* Sr2TiO(PO4)2 in Cc, electron self-trapping: r2SCAN trapping energy 0.80 eV, level below conduction band 1.77 eV, distortion energy 0.97 eV, hopping barrier 0.17 eV
* SrTe3O8 in P42/m, self-trapped electron: r2SCAN trapping energy 0.70 eV, level below conduction band 1.79 eV, distortion energy 1.09 eV
* paracelsian-type SrGa2Si2O8, self-trapped hole (STH): r2SCAN trapping energy 0.92 eV, level above valence band 2.24 eV, distortion energy 1.32 eV
* Sb2S3 in P-1, self-trapped hole: r²SCAN+rVV10 (remark: no self-trapped carrier was found) trapping energy 0.00 eV
* BaMgTe2O7 in Ama2, self-trapped hole (STH): r2SCAN trapping energy 0.63 eV, level above valence band 2.02 eV, distortion energy 1.39 eV, hopping barrier 0.25 eV
* ordered ZnTe0.5Se0.5 in I-42d, electron self-trapping: r²SCAN+rVV10 (remark: no self-trapped carrier was found) trapping energy 0.00 eV
* LaNb7O12 in P21/c, electron self-trapping: r2SCAN (remark: no self-trapped carrier was found) trapping energy 0.00 eV
* 2H-molybdenum ditelluride in P63/mmc, self-trapped hole (STH): r²SCAN+rVV10 (remark: no self-trapped carrier was found) trapping energy 0.00 eV
* barytocalcite barium calcium carbonate, electron self-trapping: r2SCAN trapping energy 1.86 eV, level below conduction band 4.46 eV, distortion energy 2.60 eV, hopping barrier 1.05 eV
* PtP2O6 in Pmna, self-trapped hole (STH): r2SCAN trapping energy 0.35 eV, level above valence band 0.95 eV, distortion energy 0.60 eV, hopping barrier 0.10 eV
* BeCdGe2P4 in I-4, electron self-trapping: r2SCAN (remark: no self-trapped carrier was found) trapping energy 0.00 eV
* RbAuSe in Cmcm, self-trapped hole (STH): r²SCAN+rVV10 (remark: no self-trapped carrier was found) trapping energy 0.00 eV
* ScSiTe3 in P-31m, self-trapped hole (STH): r²SCAN+rVV10 (remark: no self-trapped carrier was found) trapping energy 0.00 eV
* Zn2SnSiP4 in I-4, self-trapped hole (STH): r2SCAN (remark: no self-trapped carrier was found) trapping energy 0.00 eV
* lithium tantalate (LiTaO3) in Pnma, electron self-trapping: r2SCAN (remark: no self-trapped carrier was found) trapping energy 0.00 eV
* chalcopyrite ZGP in I-42d, self-trapped hole (STH): r2SCAN (remark: no self-trapped carrier was found) trapping energy 0.00 eV
* Na3SbO3 in I-43m, electron self-trapping: r2SCAN (remark: the carrier may be free) trapping energy 0.51 eV, level below conduction band 1.26 eV, distortion energy 0.75 eV
* perovskite cesium calcium fluoride, electron self-trapping: r2SCAN trapping energy 0.23 eV, level below conduction band 2.21 eV, distortion energy 1.98 eV
* lead sesquioxide (Pb2O3) in R-3, electron self-trapping: r²SCAN+rVV10 trapping energy 0.10 eV, level below conduction band 0.95 eV, distortion energy 0.85 eV, hopping barrier 0.10 eV
* Ba4TiN4 in P-1, electron self-trapping: r2SCAN (remark: no self-trapped carrier was found) trapping energy 0.00 eV
* ZnAl10O16 in R3m, self-trapped electron: r2SCAN (remark: no self-trapped carrier was found) trapping energy 0.00 eV
* delafossite AgScO2 in R-3m, self-trapped electron: r2SCAN (remark: no self-trapped carrier was found) trapping energy 0.00 eV
* BaW2TeO9 in P21, self-trapped hole: r2SCAN trapping energy 0.71 eV, level above valence band 1.78 eV, distortion energy 1.07 eV, hopping barrier 0.16 eV
* fresnoite (Ba2TiSi2O8), self-trapped hole (STH): r2SCAN trapping energy 0.80 eV, level above valence band 2.08 eV, distortion energy 1.28 eV, hopping barrier 0.12 eV